a-Si0.72Al0.28O0.989N0.581
functional: r2SCAN+rVV10
remark: a learned potential made the glass; this method failed its lab check; its conductivities tend to be low
Allen-Feldman thermal conductivity at 300 K: 1.14 W/(m K)
thermal diffusivity at 300 K: 0.569 mm²/s

Ga1 Li1 O8 W2 in P2/c, electrons as charge carriers
functional: r2SCAN + spin-orbit coupling
remark: The electrons are so heavy that they may hop rather than move in bands, which the calculation assumes
Seebeck coefficient at 900 K (doping 1e+18 per cm³): -811 μV/K
Seebeck coefficient at 900 K (doping 1e+19 per cm³): -613 μV/K
Seebeck coefficient at 900 K (doping 1e+20 per cm³): -414 μV/K
Seebeck coefficient at 900 K (doping 1e+21 per cm³): -216 μV/K

Fe7 O8 in P-1
functional: r2SCAN+U, by a search for non-collinear orders
net moment with spins free to turn: 0.00 μB per formula unit

Ag1 Hf3 Pd12 in P4/mmm
functional: DFT-r2SCAN
reflectance (450 nm): 63 %
reflectance (550 nm): 61 %
reflectance (633 nm): 55 %
reflectance (650 nm): 54 %

Ga2 Hg1 Te2 in P-6m2
functional: r2SCAN+rVV10
remark: with spin-orbit coupling
energy above competing phases: 74 meV/atom

K1 O4 Se1 in P-1
functional: DFT-PBEsol
mean electron effective mass: 1.35 electron masses

Cd1 Se2 Zn1 in Cm, point defect V_{Se}, 2a site at (0.93, 0, 0.32)
functional: DD-RSH-CAM
remark: further charges may be stable
transition level above valence band (+2/0): 1.58 eV
transition level below conduction band (+2/0): 0.81 eV

L10 VIr
functional: RPA@r2SCAN
formation energy: -0.53 eV per atom

C16H18 in P21/c
functional: r2SCAN+rVV10
distance to the next valence band: 0.00 eV

Ca2 O3 Sr1 in P-3m1, holes in the valence band
functional: HSE06 + spin-orbit coupling
Seebeck coefficient at 300 K (doping 1e+18 per cm³): 643 μV/K
Seebeck coefficient at 300 K (doping 1e+19 per cm³): 446 μV/K
Seebeck coefficient at 300 K (doping 1e+20 per cm³): 257 μV/K
Seebeck coefficient at 300 K (doping 1e+21 per cm³): 104 μV/K

Bi1 Mg2 Sb1 Sr1 in P3m1
functional: TM
calculated smallest direct gap: 1.193 eV

Zr5Sn3Si in P63/mcm
functional: DFT-r2SCAN
mean Bader charge (Zr): 1.19 e
mean Bader charge (Sn): -1.51 e
mean Bader charge (Si): -1.43 e

JBW-type SiO2
functional: DFT-r2SCAN
energy above hull: 20 meV/atom
cohesive energy: 6.45 eV/atom
density: 1.89 g/cm³
observed: SiO2 (amorphous): cohesive energy = 1851.5 kJ/mol, or 6.3967 eV per atom (298 K, enthalpy of atomisation from thermochemical data); SiO2 (hexagonal quartz-like): density = 2.65 g/cm³

CsTl in Fddd
functional: DFT-r2SCAN
electron mass (along a): 0.38 m_e
electron mass (along b): 0.51 m_e
electron mass (along c): 0.89 m_e

Ru1 Ta14 W1 in Cmmm
functional: DFT-r2SCAN
plasma frequency: 5.58 eV
rms Fermi velocity: 4.78 ×10⁵ m/s
resistivity times mean free path: 8.10 ×10⁻¹⁶ Ω m²
lowest plasma frequency: 4.16 eV
highest plasma frequency: 6.97 eV
resistivity times mean free path along best axis: 5.28 ×10⁻¹⁶ Ω m²

As3 N5 in C2/c, P = 15 GPa
functional: PET-OMAD-S+D3(BJ) (machine-learned potential)
volume: 11.5 Å³ per atom

Al3 As1 In1 P3 in Pmm2, (001)-plane biaxial strain: +0.75%
functional: PBEsol+D3(BJ)
calculated band gap: 1.35 eV

As1 Au1 O4 in C2/c, point defect As_{i}, in equilibrium with the host's decomposition products
functional: r2SCAN with HSE06 band edges
remark: further charges may be stable
formation energy with Fermi level at valence band top (charge +3): 0.48 eV

petedunnite (CaZnSi2O6) in C2/c
functional: DFT-r2SCAN
electron Frohlich coupling: 2.10
electron polaron binding: 146 meV
electron polaron mass: 0.63 m_e
hole Frohlich coupling: 5.43
hole polaron binding: 404 meV
mean longitudinal polar phonon: 68 meV

Br4 I2 Rb2 Te1 in I4/m
functional: r2SCAN + spin-orbit coupling
valence spin splitting: 0.00 meV
valence spin splitting coefficient α: 0.00 eV Å
conduction spin splitting: 0.00 meV
conduction spin splitting coefficient α: 0.00 eV Å

C1 Ru1 Sn1 Y2 in P4/mmm
functional: DFT-r2SCAN
resistivity times mean free path along worst axis: 15.1 ×10⁻¹⁶ Ω m²

CsCl-type RhIn in Pm-3m, +1.6% biaxial strain in the (110) plane
functional: SCAN
calculated band gap: 0.00 eV

a-Si19Sb43Te10Se28 (at.%)
functional: DFT-r2SCAN
remark: a learned potential made the glass
static dielectric constant: 20.853

Im-3m Mo(110) on P21/m ZrS3(001)
functional: r2SCAN+rVV10 with HSE06 band edges
remark: this method failed a lab check: a barrier's change between two metals on one substrate
electron barrier: 0.06 eV
hole barrier: 1.91 eV